Calculated properties

Compound & Case & Theory & Remark & Result \\
\hline
a-In–Ga–Zn–O (14.3 at.% In, 14.3 at.% Ga, 14.3 at.% Zn and 57.1 at.% O) & point defect Ni_i, averaged over sites & hybrid DFT (HSE06) & this method failed its lab check; a learned potential made the glass & effective correlation energy U for charge state +2 2.03 eV \\
a-Al–Hf–O (25 at.% Al, 12.5 at.% Hf and 62.5 at.% O) & point defect S_O, averaged over sites & hybrid DFT (HSE06) & this method failed its lab check; a learned potential made the glass & effective correlation energy U for charge state +1 -0.98 eV \\
a-Ti–O (33.3 at.% Ti and 66.7 at.% O) & point defect Ag_Ti, averaged over sites & hybrid DFT (HSE06) & this method failed its lab check; a learned potential made the glass & effective correlation energy U for charge state -2 0.23 eV \\
a-Ge–O (33.3 at.% Ge and 66.7 at.% O) & point defect Co_Ge, averaged over sites & hybrid DFT (HSE06) & this method failed its lab check; a learned potential made the glass; only 2 of 6 sites gave a value & effective correlation energy U for charge state 0 2.08 eV \\
a-Zr–O (33.3 at.% Zr and 66.7 at.% O) & point defect Ru_i, averaged over sites & hybrid DFT (HSE06) & this method failed its lab check; a learned potential made the glass & effective correlation energy U for charge state +3 0.67 eV; effective correlation energy U for charge state +2 1.09 eV; effective correlation energy U for charge state +1 0.16 eV \\
a-Si–N–O (36.4 at.% Si, 18.2 at.% N and 45.5 at.% O) & point defect H_N, averaged over sites & hybrid DFT (HSE06) & this method failed its lab check in oxides; a learned potential made the glass; HSE06 spreads holes too much in silica & effective correlation energy U for charge state +1 -0.46 eV \\
a-Te–O (33.3 at.% Te and 66.7 at.% O) & point defect V_O, averaged over sites & hybrid DFT (HSE06) & this method failed its lab check; a learned potential made the glass & effective correlation energy U for charge state +1 -0.90 eV; effective correlation energy U for charge state 0 1.39 eV; effective correlation energy U for charge state -1 -0.92 eV \\